Calculated properties

| formula | symmetry | method | result |
|---|---|---|---|
| PdK2H6 | Fm-3m | DFT (LDA) | V/N 13.7 Å³ per atom |
| Pt3Y8AsTe4 | R-3m | r2SCAN+rVV10 | real part of the dielectric constant at a wavelength of 633 nm 6.2; imaginary relative permittivity (2nk) at 633 nm 2.9 |
| HfCoNa2F8 | Cmmm | r2SCAN+U | closest Co–F contact distance 1.89 Å; closest Hf–F contact distance 1.99 Å; closest Na–F contact distance 2.21 Å |
| ScCu6O8 | Fm-3m | DFT-r2SCAN | ΔHf -1.24 eV per atom |